## Ge2S3Te (P3m1)
rev-vdW-DF2 results
volume of the unit cell: 130.5 Å³
number of formula units Z: 1

## AcNi3Cu2 (P6/mmm)
DFT (r2SCAN) results
cell volume (6 atoms): 90.30 Å³

## La2Pt3CuZn4 (P-4m2)
DFT (r2SCAN) results
cell volume V (10 atoms): 190.1 Å³
volume per atom: 19.01 Å³

## ThSn2O6 (P-31m)
DFT (r2SCAN) results
cell volume V: 125.2 Å³
number of atoms in the cell: 9

## α-NaS (P-62m)
DFT (PBEsol) results
cell volume (12 atoms): 263.0 Å³
volume per atom: 21.92 Å³

## wurtzite ZnO (P63mc)
PET-MAD-S 1.6+D3(BJ) (machine-learned potential) results
volume of the conventional unit cell: 46.74 Å³
number of atoms in the cell: 4

## BaPb3 (R-3m)
DFT (PBE) results
unit cell volume (hexagonal axes, 36 atoms): 1254 Å³

## Nb2Se (P4/nmm)
rVV10 results
volume of the unit cell (Z = 2): 119.0 Å³
volume per atom: 19.84 Å³

## LiBO2 (Pna21)
DFT (r2SCAN) results
cell volume V: 114.9 Å³
number of atoms in the cell: 16

## AgHgSI (P212121)
DFT (PBEsol) results
unit cell volume (Z = 4): 453.5 Å³

## ZrTi2Nb (Fm-3m)
DFT (r2SCAN) results
unit-cell volume: 307.8 Å³
number of formula units Z: 4
volume per atom: 19.24 Å³

## Ti3Ru4Pt (Pmmm)
DFT (r2SCAN) results
cell volume V (8 atoms): 115.6 Å³